DFT results

We ran DFT-PBEsol on hexagonal YH3O3 (P63/m, hexagonal) and found that its unit cell volume is 117.2 Å³ and its number of atoms in the cell is 14. When K2LiAlH6 (P63mc, hexagonal) is calculated with DFT-r2SCAN, the unit-cell volume is 244.4 Å³, the number of formula units Z is 2 and the volume per atom is 12.22 Å³. When LiSc2O3 (C2/m) is calculated with DFT-r2SCAN, the unit cell volume is 247.0 Å³, the number of atoms in the cell is 24 and the volume per atom is 10.29 Å³. When chalcopyrite MgSnSb2 is calculated with r2SCAN+rVV10, the cell volume V is 549.1 Å³ and the number of atoms in the cell is 16. When AuCu4Pd (F-43m, cubic) is calculated with TM, the unit cell volume is 307.9 Å³ and the number of formula units Z is 4. When CaZnGeH (P4/nmm, tetragonal) is calculated with DFT-r2SCAN, the cell volume (Z = 2) is 131.0 Å³. When K5NaSe3 (P-62m, hexagonal) is calculated with SevenNet-l3i5 (machine-learned potential), the unit cell volume (Z = 1) is 339.1 Å³. We ran MACE-MPA-0 (machine-learned potential) on CsMoTeO6 (P312, trigonal) and found that its unit-cell volume (Z = 1) is 174.3 Å³ and its volume per atom is 19.36 Å³.